Simulation summary

Task: estimate the r2SCAN+U result for Ni5MnO4(BO3)2 [Pmc2_1].
Answer: enthalpy of formation -1.8 eV/atom

Task: estimate the r2SCAN+U+rVV10 result for Cs2MgNiCl6 [P-3m1].
Answer: mean Ni spin magnetic moment including the spin polarization it induces 2 μB

Task: estimate the r2SCAN+U result for a neutral Cl vacancy in Mn2(PO4)Cl [Pna21] (Cl-rich).
Answer: E_form 4.4 eV

Task: estimate the SevenNet-0 (machine-learned potential) result for bromine at the oxygen position (site 3 of 4) in CaAl2O4 [P2_1/m] (substitution level 1/16).
Answer: ΔE_sub 6.1 eV

Task: estimate the r2SCAN+rVV10 result for MgSb2S4 [C2/m].
Answer: enthalpy of formation -0.7 eV/atom

Q: What does HSE06 + spin-orbit coupling give for electrons in YZnSn [P63/mmc]?
A: The thermopower at 600 K for a doping level of 1e+18 cm⁻³ is -20 uV/K, the thermopower at 600 K for a doping level of 1e+19 cm⁻³ is -20 uV/K, the thermopower at 600 K for a doping level of 1e+20 cm⁻³ is -20 uV/K and the thermopower at 600 K for a doping level of 1e+21 cm⁻³ is -20 uV/K.

Task: estimate the r2SCAN+rVV10 with HSE06 band edges result for trigonal Pr2O3(0001) covered by orthorhombic Ta3N5(001) (remark: 4f levels left out).
Answer: valence band offset Ev(Ta3N5) − Ev(Pr2O3) 1.19 eV and conduction band offset Ec(Ta3N5) − Ec(Pr2O3) -1.77 eV

Task: estimate the r²SCAN result for YRh2In2 [P21/m].
Answer: average net Bader charge per Y atom 1.74 e, average net Bader charge per Rh atom -1.11 e and average net Bader charge per In atom 0.24 e